Simulation summary

We ran PET-MAD-S 1.6 (machine-learned potential) on Ir1 Li1 Si1 Zr1 [F$\bar{4}$3m] and found that its unit cell volume (16 atoms) is 238.2 Å³ and its volume per atom is 14.89 Å³.
When La3 Rh4 Y1 [Cm] is calculated with PBEsol, the cell volume (Z = 2) is 352.7 Å³.
When Cu2 Fe1 Ni1 O4 [P2/m] is calculated with r²SCAN, the unit cell volume is 86.72 Å³ and the number of formula units Z is 1.
We ran PBEsol on C2 Hf7 N2 Ti1 [Pmm2] and found that its cell volume is 181.4 Å³, its number of formula units Z is 1 and its volume per atom is 15.12 Å³.
We ran CHGNet 0.3.0 (machine-learned potential) on Pt1 W1 [Pmma] and found that its unit cell volume (4 atoms) is 62.32 Å³ and its volume per atom is 15.58 Å³.
We ran LDA on TiTaAl2 [C2/m] and found that its volume of the unit cell is 374.1 Å³ and its number of atoms in the cell is 24.
We ran rVV10 on tetradymite-type Bi2Te2Se [R-3m] and found that its volume of the unit cell (hexagonal axes, 15 atoms) is 510.3 Å³.
We ran LDA on Ag2 As1 P1 Pb1 [P4mm] and found that its conventional cell volume (5 atoms) is 115.2 Å³.
We ran r²SCAN on Cd1 In2 Se4 [I422] and found that its cell volume V (14 atoms) is 378.7 Å³.
When C1 Si1 [Pnnm] is calculated with PET-OMat-S (machine-learned potential), the volume of the conventional unit cell is 87.81 Å³ and the number of atoms in the cell is 8.
When As1 Sb1 Se3 [Pnma] is calculated with r²SCAN+rVV10, the unit cell volume (20 atoms) is 516.4 Å³.
We ran MACE-MPA-0 (machine-learned potential) on calcite-type InBO3 [R-3c] and found that its unit cell volume (hexagonal axes) is 326.6 Å³ and its number of atoms in the cell is 30.
We ran r²SCAN on B2 Hf1 V1 [Pmn2$_1$] and found that its unit-cell volume is 87.60 Å³, its number of formula units Z is 2 and its volume per atom is 10.95 Å³.
We ran LAK on B2 YCu and found that its conventional cell volume is 43.97 Å³ and its number of formula units Z is 1.
When Cr1 Mo2 W1 [P4mm] is calculated with r²SCAN, the cell volume V (Z = 1) is 58.84 Å³.
We ran PBE on C3 Hf1 Ta1 W1 [Imm2] and found that its volume of the conventional unit cell (12 atoms) is 135.7 Å³.
When K2Te [Fm-3m] is calculated with PBE, the unit cell volume is 561.4 Å³ and the number of atoms in the cell is 12.
We ran PBE on HfSnGe4Si2O16 [Cm] and found that its unit-cell volume is 485.5 Å³ and its number of atoms in the cell is 48.
When C2 Ca3 Sn2 Zr3 [P$\bar{4}$m2] is calculated with PET-MAD-S 1.6 (machine-learned potential), the volume of the unit cell (Z = 1) is 211.3 Å³ and the volume per atom is 21.13 Å³.
When Ag2 Te3 Zr1 [C2/m] is calculated with r²SCAN+rVV10, the conventional cell volume (24 atoms) is 666.7 Å³.
When Ti1 V1 W2 [F$\bar{4}$3m] is calculated with HSEsol, the unit cell volume is 237.7 Å³ and the number of formula units Z is 4.
When Ba2 O6 Sn1 Zr1 [P4/mmm] is calculated with PBEsol, the cell volume V (Z = 1) is 143.1 Å³ and the volume per atom is 14.31 Å³.
We ran PBE on fluorite-type PtSn2 [Fm-3m] and found that its cell volume is 286.3 Å³ and its number of formula units Z is 4.
We ran HSE06 on Ca2 Pd1 Rh1 Zn1 [Cm] and found that its cell volume is 209.8 Å³ and its number of atoms in the cell is 10.
When Cu1 Se1 [P4/nmm] is calculated with PBE+D3, the cell volume V (4 atoms) is 72.83 Å³.
When Ba2 Cd1 H6 [Fm$\bar{3}$m] is calculated with r²SCAN, the volume of the conventional unit cell is 545.8 Å³, the number of formula units Z is 4 and the volume per atom is 15.16 Å³.
We ran r²SCAN on Ag5 Sr1 [F$\bar{4}$3m] and found that its conventional cell volume is 500.6 Å³ and its number of formula units Z is 4.
When Mg2 Pb1 Sn2 Te5 [I4mm] is calculated with HSE06, the volume of the conventional unit cell (20 atoms) is 608.9 Å³.
We ran r²SCAN+rVV10 on CsBaMnS4 [P21/m] and found that its cell volume V is 402.9 Å³, its number of formula units Z is 2 and its volume per atom is 28.78 Å³.
When Fe1 Ni8 [C2/m] is calculated with r²SCAN, the cell volume V (Z = 2) is 191.7 Å³ and the volume per atom is 10.65 Å³.
When Ba2 S1 Te1 [R3m] is calculated with r²SCAN, the volume of the unit cell (hexagonal axes) is 458.6 Å³ and the number of formula units Z is 3.
When Rb2Li2HfO4 [C2/m] is calculated with r²SCAN, the conventional cell volume (Z = 2) is 246.8 Å³.